First-principles data

crystal	space group	case	method	remark	activation barrier E_a for N2(ads) dissociation calculated with the RPBE functional [eV]	RPBE energy barrier for dissociative chemisorption of N2(g) [eV]	RPBE dissociative adsorption energy of N2 (adjacent fragments) [eV]	transition-state energy E_TS for dissociative adsorption of N2 with the RPBE functional [eV]
ZrNbRh6	P63/mmc	(0001) surface	RPBE	on the ZrRh3 side of (0001), next to Rh and Zr	1.81	1.47	0.97	1.473